{"compound": "tetragonal Cs2RbF3", "space_group": "No. 139", "method": "r²SCAN", "phonon free energy at 50 K [meV per atom]": 19, "phonon free energy at 100 K [meV per atom]": 12, "phonon free energy at 200 K [meV per atom]": -18, "phonon free energy at 298 K [meV per atom]": -58, "phonon free energy at 600 K [meV per atom]": -228, "phonon free energy at 1000 K [meV per atom]": -512}
{"compound": "tetragonal Ba2YNbO6", "space_group": "No. 87", "method": "r²SCAN", "phonon free energy at 50 K [meV per atom]": 52, "phonon free energy at 100 K [meV per atom]": 49, "phonon free energy at 200 K [meV per atom]": 35, "phonon free energy at 298 K [meV per atom]": 12, "phonon free energy at 600 K [meV per atom]": -96, "phonon free energy at 1000 K [meV per atom]": -296}